Compound & Symmetry & Case & Functional & Remark & Result \\
\hline
α-AgMgSb & - & substitutional Sn on the Sb site, under the most favorable growth conditions for the defect & r2SCAN with HSE06 band edges & - & E$_f$(q = 0, E$_F$ = E$_{VBM}$) 0.84 eV; E$_f$(q = -1, E$_F$ = E$_{VBM}$) 0.84 eV \\
MgZnTe2 & I-42d & Mg vacancy & r2SCAN+rVV10 with HSE06 band edges & further charges may be stable & FWHM at 300 K of the luminescence from electron capture by a centre of charge -1 0.34 eV \\